Calculated properties

crystal, symmetry, case, theory, volume per atom [Å³ per atom]
InAl5Sb6, C222, -, PET-OMAD-S (machine-learned potential), 29.9
HfZrS2Te2, P-3m1, "(0001) biaxial strain, ε = +1%", DFT-LDA, 24.4
zirconium selenite (Zr(SeO3)2), P2_1/c, -, r²SCAN, 15.9
Hf2CO2, P-1, -, r2SCAN+rVV10, 12.2